First-principles data

We ran derived from r2SCAN and from diffusion Monte Carlo on cohesion (with LDA's fixed nodes) on CaSi2O5 (No. 2) and found that its cohesive energy per unit volume from diffusion Monte Carlo is 0.618 eV/Å³.